Simulation summary

tetragonal Sr2ScO3F in I4mm by r2SCAN meta-GGA → volume of the unit cell (Z = 2) 208.9 Å³
cubic actinium manganese gallium oxide AcMn3Ga4O12 in Im-3 by r2SCAN+U → cell volume V (40 atoms) 414.4 Å³
orthorhombic Ti-Ta-Nb-W compound TiTaNbW in Cmm2 by r2SCAN meta-GGA → cell volume V (Z = 2) 137.2 Å³
monoclinic gadolinium bismuth oxide Gd3Bi2O8 in Cm by r2SCAN+rVV10 → unit cell volume (26 atoms) 400.9 Å³, volume per atom 15.42 Å³
La2PtZnSi2 in P-6m2 by DFT (PBEsol) → unit-cell volume 130.9 Å³, number of atoms in the cell 6
rhombohedral Si2CGe in R3m by MACE-MPA-0 (machine-learned potential) → volume of the unit cell (hexagonal axes, 12 atoms) 187.8 Å³
rhombohedral Pt-Rh compound PtRh in R-3m by SevenNet-l3i5 (machine-learned potential) → volume of the conventional unit cell (hexagonal axes, Z = 3) 89.97 Å³
monoclinic Ni-Zn-Sn-Pb compound Ni2ZnSnPb3 in Cm by DFT (PBEsol) → volume of the unit cell (Z = 2) 292.0 Å³
BeAs2O6 in C2/c by r2SCAN+rVV10 → unit cell volume 463.3 Å³, number of formula units Z 4
triclinic calcium gadolinium nickel oxide CaGd7Ni8O16 in P-1 by HSE06 hybrid DFT → volume of the conventional unit cell 513.9 Å³, number of formula units Z 1, volume per atom 16.06 Å³
orthorhombic La-Co-Ga compound LaCo2Ga5 in Immm by r2SCAN meta-GGA → cell volume V (16 atoms) 268.8 Å³
half-Heusler TiNiSn by MS2 → volume of the conventional unit cell 202.9 Å³, number of formula units Z 4, volume per atom 16.91 Å³
trigonal CsLiGeF6 in P312 by r2SCAN meta-GGA → unit-cell volume 149.0 Å³, number of atoms in the cell 9, volume per atom 16.55 Å³
orthorhombic K2Na2MgZn3P4 in Fmm2 by r2SCAN+D3(BJ)-ATM → cell volume 1012 Å³, number of formula units Z 4
WO3 in R-3c by DFT (PBEsol) → cell volume (hexagonal axes) 323.7 Å³, number of formula units Z 6
orthorhombic strontium nickel boride SrNi3B in Imma by HSE06 hybrid DFT → unit cell volume 294.1 Å³, number of formula units Z 4, volume per atom 14.70 Å³
orthorhombic calcium tantalum niobium oxide CaTaNb2O6 in Amm2 by DFT (PBEsol) → cell volume V 247.1 Å³, number of formula units Z 2
rhombohedral In3Al2As4Sb in R3m by DFT (PBEsol) → unit-cell volume (hexagonal axes, 30 atoms) 814.7 Å³, volume per atom 27.16 Å³
Ru2O3 in R-3c by DFT (PBEsol) → cell volume (hexagonal axes, Z = 6) 308.6 Å³
trigonal niobium tin oxide NbSn2O6 in P-3m1 by MACE-MPA-0 (machine-learned potential) (remark: doubtful: it relaxed to a cell whose proportions differ from the given one's by over 8%) → unit-cell volume (Z = 1) 106.7 Å³
tetragonal iron nickel platinum silicide Fe4Ni3PtSi16 in P-4m2 by r2SCAN meta-GGA → unit cell volume 314.2 Å³, number of atoms in the cell 24, volume per atom 13.09 Å³
cubic Y6PbGeC2 in Fm-3m by mBEEF → cell volume V 919.7 Å³, number of atoms in the cell 40
monoclinic Li2InGaSe2Te2 in C2 by r2SCAN meta-GGA → unit cell volume 448.7 Å³, number of formula units Z 2
monoclinic potassium aluminum indium antimonide K2AlInSb2 in Cm by DFT (PBEsol) → volume of the conventional unit cell 406.3 Å³, number of atoms in the cell 12